{"compound": "Ti5Mo4Ir", "space_group": "P4/mmm", "method": "GGA-PBEsol", "unit cell volume (Z = 1) [Å³]": 151.0}
{"compound": "tetragonal NaRh4Ga2Bi2", "space_group": "No. 123", "method": "r²SCAN", "unit cell volume (Z = 1) [Å³]": 174.9, "volume per atom [Å³]": 19.43}
{"compound": "Ga3AlN2Sb2", "space_group": "Pmm2", "method": "GGA-PBEsol", "unit cell volume (8 atoms) [Å³]": 146.9}
{"compound": "Tl3BO3", "space_group": "P63/m", "method": "r²SCAN+rVV10", "unit cell volume [Å³]": 270.2, "number of atoms in the cell": 14}
{"compound": "hexagonal Ag3Au", "space_group": "No. 194", "method": "PET-OMAD-S (machine-learned potential)", "unit cell volume (8 atoms) [Å³]": 133.5}
{"compound": "tetragonal KO8", "space_group": "No. 107", "method": "HISS", "unit cell volume [Å³]": 277.4, "number of formula units Z": 2}
{"compound": "CaTi2Cu3", "space_group": "P4/mmm", "method": "GGA-PBEsol", "unit cell volume (6 atoms) [Å³]": 96.18}
{"compound": "orthorhombic antimony trifluoride", "space_group": "No. 40", "method": "optB86b-vdW", "unit cell volume (16 atoms) [Å³]": 255.8}
{"compound": "Fe2Pd3Zn", "space_group": "P4/mmm", "method": "GGA-PBEsol", "unit cell volume (6 atoms) [Å³]": 80.34, "volume per atom [Å³]": 13.39}
{"compound": "rhombohedral Cd2Mn5Te7", "space_group": "No. 160", "method": "GGA-PBEsol", "remark": "not the ground state", "unit cell volume (hexagonal axes) [Å³]": 1323, "number of formula units Z": 3}
{"compound": "monoclinic Sc2CoSb", "space_group": "No. 11", "method": "r²SCAN", "unit cell volume [Å³]": 158.9, "number of atoms in the cell": 8}
{"compound": "monoclinic AgZn2InS4", "space_group": "No. 7", "method": "r²SCAN", "unit cell volume [Å³]": 350.6, "number of atoms in the cell": 16}
{"compound": "2H-copper aluminum oxide", "space_group": "No. 194", "method": "PET-OMat-S (machine-learned potential)", "unit cell volume (8 atoms) [Å³]": 81.59}
{"compound": "hexagonal Zr2CSb", "space_group": "No. 194", "method": "GGA-PBEsol", "unit cell volume (Z = 2) [Å³]": 139.9, "volume per atom [Å³]": 17.49}
{"compound": "orthorhombic InAu2Bi", "space_group": "No. 59", "method": "BEEF-vdW", "unit cell volume [Å³]": 207.2, "number of atoms in the cell": 8}
{"compound": "monoclinic HfZr3Ta2Nb2Ge4", "space_group": "No. 5", "method": "GGA-PBEsol", "unit cell volume [Å³]": 434.2, "number of atoms in the cell": 24}
{"compound": "orthorhombic manganese diantimonide", "space_group": "No. 58", "method": "DFT-LDA", "unit cell volume [Å³]": 117.4, "number of formula units Z": 2}
{"compound": "orthorhombic calcium chloride", "space_group": "No. 58", "method": "SevenNet-0 (machine-learned potential)", "unit cell volume (6 atoms) [Å³]": 175.9}
{"compound": "orthorhombic CoPt6Ni5", "space_group": "No. 65", "method": "GGA-PBEsol", "unit cell volume (24 atoms) [Å³]": 308.5}
{"compound": "trigonal Sc2H2FBr3", "space_group": "No. 156", "method": "BEEF-vdW", "unit cell volume [Å³]": 146.9, "number of formula units Z": 1, "volume per atom [Å³]": 18.36}
{"compound": "LiBO2", "space_group": "P21/c", "method": "revPBE+D3", "unit cell volume (16 atoms) [Å³]": 144.0}
{"compound": "beta-cobalt", "method": "EAM (force field)", "unit cell volume (4 atoms) [Å³]": 44.69}
{"compound": "orthorhombic Al2TaNbO8", "space_group": "No. 44", "method": "MACE-MPA-0 (machine-learned potential)", "unit cell volume [Å³]": 256.2, "number of formula units Z": 2}
{"compound": "monoclinic InAlGa2As3Sb", "space_group": "No. 8", "method": "GGA-PBEsol", "unit cell volume [Å³]": 409.1, "number of formula units Z": 2}